{"compound": "ADP (NH₆PO₄)", "space_group": "I4̄2d, no. 122", "method": "r2SCAN", "largest electronic linear electro-optic coefficient r^el [pm/V]": 0.54}